compound & space group & method & result \\
\hline
Ga2SeS & Cm & HSE06+D3(BJ) & unit-cell volume 355.2 Å³; number of formula units Z 4 \\
CrS2 & I-42d & r2SCAN+rVV10 & unit cell volume 264.2 Å³; number of atoms in the cell 12; volume per atom 22.02 Å³ \\
SrGe2 & R-3m & r2SCAN & unit-cell volume (hexagonal axes) 239.2 Å³; number of formula units Z 3; volume per atom 26.58 Å³ \\
ordered In0.5Al0.5Sb & R3m & r2SCAN & volume of the unit cell (hexagonal axes) 774.0 Å³; number of atoms in the cell 24 \\
Ti4CO5 & C2 & r2SCAN & unit-cell volume 210.6 Å³; number of atoms in the cell 20 \\
InSb & P-6m2 & r2SCAN & volume of the unit cell 54.04 Å³; number of formula units Z 1; volume per atom 27.02 Å³ \\
HfPt5 & P2/m & PBEsol & unit cell volume 93.64 Å³; number of formula units Z 1; volume per atom 15.61 Å³ \\
Pb2InI5 & I4/mcm & r2SCAN+rVV10 & volume of the conventional unit cell 1183 Å³; number of atoms in the cell 32 \\
LiSb3O8 & P21/c & r2SCAN & cell volume V (48 atoms) 534.2 Å³ \\
NbIrAl2 & P4/mmm & PBEsol & volume of the unit cell (Z = 1) 59.47 Å³ \\
LuMoO4Cl & P-1 & BEEF-vdW & unit-cell volume (Z = 2) 245.6 Å³; volume per atom 17.54 Å³ \\
Sc2CS & R3m & PBE & cell volume (hexagonal axes) 240.0 Å³; number of atoms in the cell 12 \\
ordered Si0.75Ge0.25O2 & C2 & rigid-ion Morse (force field) & unit cell volume 347.7 Å³; number of atoms in the cell 24 \\
Laves phase CsBi2 & Fd-3m & BEEF-vdW & unit-cell volume 985.4 Å³; number of formula units Z 8; volume per atom 41.06 Å³ \\
NaLiIn & I-4 & r2SCAN & volume of the unit cell (Z = 8) 629.3 Å³ \\
Y3AsTe2 & C2/m & r2SCAN+rVV10 & unit-cell volume 659.5 Å³; number of formula units Z 4 \\
MgBe3Te4 & Pmn21 & HSEsol & unit cell volume 390.4 Å³; number of formula units Z 2 \\
Ca2Mg3ZnP4 & Pm & r2SCANh & unit cell volume 208.7 Å³; number of atoms in the cell 10 \\
vacancy-ordered double perovskite Rb2TeBr6 & Fm-3m & PET-OMAD-S (machine-learned potential) & unit-cell volume 1236 Å³; number of atoms in the cell 36; volume per atom 34.35 Å³ \\
Cd3SeS2 & Imm2 & Stillinger-Weber (force field) & cell volume V 309.1 Å³; number of formula units Z 2 \\
V5Mo2Al2 & P-1 & r2SCAN & unit cell volume (9 atoms) 127.6 Å³ \\
Ca4Mg4Si3Ge & I4mm & PET-MAD-S 1.6 (machine-learned potential) & unit-cell volume (24 atoms) 560.5 Å³ \\
BeAg2TiSe4 & I-4 & r2SCAN+rVV10 & conventional cell volume 367.4 Å³; number of atoms in the cell 16 \\
MnFeCo4Ni8 & Cm & PBEsol & unit cell volume 293.2 Å³; number of formula units Z 2; volume per atom 10.47 Å³ \\